Computed values

CsI5Rb4 (space group R-3m) was studied in r2SCAN+rVV10, where its shear modulus equals 5.6 GPa, its Young's modulus of elasticity equals 14.7 GPa, its ν equals 0.30, its ρ equals 3.67 g/cc, its bulk modulus equals 12.3 GPa and its universal elastic anisotropy index equals 5.0. AuCu4Y (space group F-43m) was studied in r2SCAN, where its shear modulus equals 43.9 GPa, its Young's modulus of elasticity equals 118 GPa, its ν equals 0.35, its ρ equals 10.2 g/cc, its bulk modulus equals 131 GPa and its universal elastic anisotropy index equals 0.01. Ca4FeO5 (space group C2/m) was studied in r2SCAN+U, where its shear modulus equals 77 GPa and its Young's modulus of elasticity equals 192 GPa. Within r2SCAN, uranyl chloride (UO2Cl2) (space group Pnma) is found to have a shear modulus of 17.1 GPa, a Young's modulus of elasticity of 42.5 GPa, a ν of 0.25, a ρ of 5.25 g/cc, a bulk modulus of 23.7 GPa and a universal elastic anisotropy index of 1.9. In the lab, UO2Cl2 (Pnma) shows a density of 5.43 g/cm³. AgInMgPt (space group F-43m) was studied in r2SCAN, where its shear modulus equals 32.2 GPa, its Young's modulus of elasticity equals 88.5 GPa, its ν equals 0.37, its ρ equals 10.5 g/cc, its bulk modulus equals 116 GPa and its universal elastic anisotropy index equals 4.9. Within r2SCAN+rVV10, Ca3La2Ni7 (space group P-3m1) is found to have a shear modulus of 16 GPa and a Young's modulus of elasticity of 44 GPa. Within r2SCAN, MnAl5 (space group P-62m) is found to have a shear modulus of 58 GPa and a Young's modulus of elasticity of 139 GPa. Ag3CrS4 (space group I-42m) was studied in r2SCAN, where its shear modulus equals 9.9 GPa, its Young's modulus of elasticity equals 28.3 GPa, its ν equals 0.42, its ρ equals 4.80 g/cc, its bulk modulus equals 62.2 GPa and its universal elastic anisotropy index equals 0.02. Within r2SCAN+rVV10, palladium dioxide (PdO2) (space group Pnma) is found to have a shear modulus of 67 GPa and a Young's modulus of elasticity of 174 GPa. Hf3O8Zr (space group P-1) was studied in r2SCAN, where its shear modulus equals 121 GPa and its Young's modulus of elasticity equals 309 GPa. Within r2SCAN, InLiMg2Sb4 (space group Pc) is found to have a shear modulus of 17 GPa and a Young's modulus of elasticity of 44 GPa. Within r2SCAN+U, Fe3Ni2O24P6V (space group R3) is found to have a shear modulus of 61.0 GPa, a Young's modulus of elasticity of 161 GPa, a ν of 0.31, a ρ of 3.53 g/cc, a bulk modulus of 143 GPa and a universal elastic anisotropy index of 0.12. CNRe4W2 (space group P-6m2) was studied in PBEsol, where its shear modulus equals 203 GPa and its Young's modulus of elasticity equals 520 GPa. Within r2SCAN, orthorhombic ruthenium sesquisilicide is found to have a shear modulus of 128 GPa, a Young's modulus of elasticity of 321 GPa, a ν of 0.25, a ρ of 6.93 g/cc, a bulk modulus of 216 GPa and a universal elastic anisotropy index of 0.08. In experiments on it, the density is 6.96 g/cm³ (orthorhombic, X-ray density). Within r2SCAN, B2Ni3Pt2 (space group C2/m) is found to have a shear modulus of 72.0 GPa, a Young's modulus of elasticity of 197 GPa, a ν of 0.37, a ρ of 13.3 g/cc, a bulk modulus of 246 GPa and a universal elastic anisotropy index of 1.6. GaV8 (space group I4/mmm) was studied in r2SCAN, where its shear modulus equals 50 GPa and its Young's modulus of elasticity equals 135 GPa. Within r2SCAN+U, FeMnO6Sb (space group P42nm) is found to have a shear modulus of 113 GPa, a Young's modulus of elasticity of 288 GPa, a ν of 0.28, a ρ of 5.79 g/cc, a bulk modulus of 216 GPa and a universal elastic anisotropy index of 1.4. InNi2O6Sb (space group R3) was studied in r2SCAN+U, where its shear modulus equals 83.6 GPa, its Young's modulus of elasticity equals 218 GPa, its ν equals 0.30, its ρ equals 6.73 g/cc, its bulk modulus equals 185 GPa and its universal elastic anisotropy index equals 0.03. GaSiY (space group P3m1) was studied in r2SCAN, where its shear modulus equals 48.6 GPa, its Young's modulus of elasticity equals 121 GPa, its ν equals 0.24, its ρ equals 5.24 g/cc, its bulk modulus equals 64.2 GPa and its universal elastic anisotropy index equals 1.9. Within r2SCAN, Y5As4Se (space group Immm) is found to have a shear modulus of 57.3 GPa, a Young's modulus of elasticity of 139 GPa, a ν of 0.22, a ρ of 5.57 g/cc, a bulk modulus of 82.2 GPa and a universal elastic anisotropy index of 0.50. Within r2SCAN, BaN2Rh2Sr (space group P-4m2) is found to have a shear modulus of 46.1 GPa, a Young's modulus of elasticity of 120 GPa, a ν of 0.31, a ρ of 6.52 g/cc, a bulk modulus of 95.9 GPa and a universal elastic anisotropy index of 2.3. Within r2SCAN, TcBe22 (space group Fd-3m) is found to have a shear modulus of 160 GPa, a Young's modulus of elasticity of 346 GPa, a ν of 0.08, a ρ of 2.60 g/cc, a bulk modulus of 137 GPa and a universal elastic anisotropy index of 0.01. Ag4RuY5 (space group P4/mmm) was studied in r2SCAN, where its shear modulus equals 31.4 GPa, its Young's modulus of elasticity equals 83.2 GPa, its ν equals 0.32, its ρ equals 7.08 g/cc, its bulk modulus equals 78.9 GPa and its universal elastic anisotropy index equals 0.05. K2MnO12V4 (space group P21/c) was studied in r2SCAN+U, where its shear modulus equals 19.7 GPa, its Young's modulus of elasticity equals 49.1 GPa, its ν equals 0.25, its ρ equals 2.87 g/cc, its bulk modulus equals 27.1 GPa and its universal elastic anisotropy index equals 1.5. In the lab, it shows a density of 2.84 g/cm³ (ronneburgite, single crystal, directly measured).